| Formula | Space group | Method | Unscreened plasma energy of free electrons [eV] | Least unscreened plasma energy over polarisations [eV] | Lowest plasmon [eV] | Sunlight absorbed by an opaque piece [%] | Daylight through a 10 nm film [%] | Width of hyperbolic range [eV] |
|---|---|---|---|---|---|---|---|---|
| PdRhNi2Si2 | No. 99 | r2SCAN | 3.79 | 3.48 | 19.20 | 49 | 23 | 0.00 |